Simulation summary

We ran r2SCAN+rVV10 on the (201) surface of Hf2NbGe2 (space group P4/mbm) and found that its surface energy γ is 2.29 J/m2. When a (110) slab of cubic gold indium antimonide (AuInSb) (space group F-43m) (film thickness 4.7 Å) is calculated with r2SCAN+SOC (remark: doubtful: it includes the strain energy of another functional's geometry), the surface energy γ is 0.41 J/m2. We ran r2SCAN+rVV10 on a (10-3)-oriented monoclinic C₁₄H₁₀Li₂O₆ surface (space group P2₁/c) (H (out of C₂H₂O) termination above H (out of C₂H₂), C (out of C₂H₂O₄), half a layer of C₂H₂, C, O (out of C₂H₂O), LiC, C₂H₂ (out of C₂H₂O), C₄H₄O₄ (out of C₆H₆O₄), C, C₂HO (out of C₂H₂O) and LiC) and found that its surface energy γ is 0.23 J/m2. When the (21-30) surface of W5B4C3 (space group P-6m2) is calculated with DFT (r2SCAN), the surface energy γ is 3.95 J/m2. We ran DFT-PBEsol on a (10-12) slab of hexagonal yttrium indium zirconium nitride (Y₂InZrN₂) (space group P6₃/mmc) and found that its surface energy γ is 1.35 J/m2. We ran DFT (r2SCAN) on a (110)-oriented orthorhombic Li₄Cu₂AsP surface (space group Pmn2₁) and found that its surface energy γ is 0.62 J/m2. We ran DFT (r2SCAN) on a (001) slab of berthierite (FeSb₂S₄) (S termination above S and Fe) and found that its surface energy γ is 0.21 J/m2. When a (110) slab of tetragonal cadmium sulfide (CdS) (space group P4₂/mnm) (film thickness 17.5 Å) is calculated with Stillinger-Weber (force field), the surface energy γ is 0.90 J/m2.